Computed values

intermetallic MoRh2 [Cmcm]
functional: optB88-vdW
cell volume V (12 atoms): 173.7 Å³
volume per atom: 14.48 Å³

V2Zn5In [C222]
functional: DFT (r2SCAN)
cell volume: 249.3 Å³
number of formula units Z: 2
volume per atom: 15.58 Å³

intermetallic CoNiHg2 [P4/mmm]
functional: DFT (r2SCAN)
remark: not the ground state
unit cell volume: 62.20 Å³
number of atoms in the cell: 4

stannite-type SnMnCu2Se4
functional: DFT (r2SCAN)
cell volume (Z = 2): 379.0 Å³